HSE06 hybrid DFT predicts that Ba2TbO3Cl (P4/nmm) (remark: 4f levels left out) has a calculated E_g (direct) of 4.78 eV. r2SCAN meta-GGA gives Al on Ga's site next to B on Ga's site in wurtzite GaN (P63mc) a pair binding energy ((Al_Ga-B_Ga)⁺¹ from Al_Ga⁰ + B_Ga⁺¹, isolated defects minus complex) of 0.01 eV and a pair binding energy ((Al_Ga-B_Ga)⁰ from Al_Ga⁰ + B_Ga⁰, isolated defects minus complex) of -0.06 eV. r2SCAN shifted to the HSE06 gap+SOC gives BaSrBiAt (R3m) a calculated excess of the optical onset over the energy gap of 0.20 eV, a lowest photon energy with direct absorption coefficient α_dir ≥ 10 μm⁻¹ of 1.71 eV, an α_dir(589 nm) of 17 per μm and a η_max of an ideal 0.5 μm thick solar cell (direct transitions only) of 26.3 %. HSE06 hybrid DFT gives Rb₂CaFeF₆ (I4/mmm) a calculated E_gap of 3.95 eV. r2SCAN+U predicts that Na₃Y₂MoO₆ (C2/m) has an average Bader volume of Na of 8.2 Å3, an average Bader volume of Y of 12.2 Å3, an average Bader volume of Mo of 13.2 Å3 and an average Bader volume of O of 15.7 Å3. r2SCAN meta-GGA predicts that Ti₆Sn₂As (P6̄2m) has a volumetric mass density of 6.17 g/cc, a formation energy ΔE_cp relative to the most competing phases of 1 meV per atom, an atomization energy per atom of 4.71 eV/atom and an electronic DOS g(E_F) of 0.54 per eV per atom. r2SCAN meta-GGA predicts that TiTaNb4 (C2/m) has a calculated SOC-corrected band gap of 0.00 eV. r2SCAN meta-GGA gives Mn₃ZnS₂Te₂ (R3m) (remark: not the ground state) an atomic volume of 26.2 A^3/atom. r2SCAN and r2SCAN+rVV10 gives C₆H₈BKN₄ (Cmc2₁) (remark: signs depend on the cell's orientation) a r33 of -1.96 pm/V, a r23 of 0.46 pm/V, a r42 of 0.45 pm/V, a r13 of 0.16 pm/V and a r51 of -0.13 pm/V. r2SCAN+rVV10 with HSE06 band edges gives H at an interstitial site (Hᵢ) in SrZn₂Sb₂ (P3̄m1) (defect formation energy minimized over growth conditions) a formation energy with the Fermi level at midgap of 1.24 eV. r2SCAN shifted to the HSE06 gap gives Ca6Co(CN2)2N3 (P21212) a calculated excess of the optical onset over the energy gap of 0.00 eV, a lowest photon energy with direct absorption coefficient α_dir ≥ 10 μm⁻¹ of 2.43 eV, an α_dir(589 nm) of 0.00 per μm and a η_max of an ideal 0.5 μm thick solar cell (direct transitions only) of 15.4 %. r2SCAN+U predicts that Mn4O(PO4)2 (P21/c) has an E_above_hull of 0.0 meV per atom and a volumetric mass density of 3.97 g/cc. r2SCAN meta-GGA gives Co₄Ni₁₅Zn (P4/mmm) a net magnetic moment μ of 0.90 μB per atom. PET-OMat-S (machine-learned potential) gives Fe₂Co₄Ni₃Pd (P1) a transverse elastic wave velocity in the polycrystal of 2.841 km s⁻¹ and a Debye temperature derived from elastic moduli of 418.7 K. DFT (PBEsol) gives ordered GdAs₀.₂Sb₀.₈ (I4/mmm) a lowest zone-center optical phonon frequency (negative if imaginary) of 31.99 cm⁻¹. r2SCAN+U shifted to the HSE06 gap gives Cs₂TlNi₂F₇ (I4/mmm) a lowest photon energy with direct absorption coefficient α_dir ≥ 1 μm⁻¹ of 5.02 eV, a calculated excess of the optical onset over the energy gap of 0.00 eV, a lowest photon energy with direct absorption coefficient α_dir ≥ 10 μm⁻¹ of 6.34 eV, an α_dir(589 nm) of 0.00 per μm and a η_max of an ideal 0.5 μm thick solar cell (direct transitions only) of 0.0 %.